HSE06 hybrid DFT predicts that SrGe5(P2Se6)3 (space group #7) has a calculated fundamental gap including spin–orbit effects of 2.24 eV. r2SCAN meta-GGA gives Ac3AgHg2 (space group #65) a calculated fundamental gap including spin–orbit effects of 0.00 eV. r2SCAN meta-GGA predicts that V2IrPd (space group #123) has a calculated fundamental gap including spin–orbit effects of 0.00 eV. r²SCAN+rVV10 predicts that CuInTiTe3 (space group P21/m) has a calculated fundamental gap including spin–orbit effects of 0.00 eV. r2SCAN meta-GGA gives In14SnSb (space group #38) a calculated fundamental gap including spin–orbit effects of 0.00 eV. r2SCAN meta-GGA predicts that Mg5Au (space group P-62m) has a calculated fundamental gap including spin–orbit effects of 0.00 eV. r2SCAN meta-GGA gives NiTeS2 (space group #166) a calculated fundamental gap including spin–orbit effects of 0.00 eV. HSE06 hybrid DFT gives Sb16S3 (space group #166) a calculated fundamental gap including spin–orbit effects of 0.00 eV. r2SCAN meta-GGA gives Hf2ZrRu5B2 (space group #127) a calculated fundamental gap including spin–orbit effects of 0.00 eV.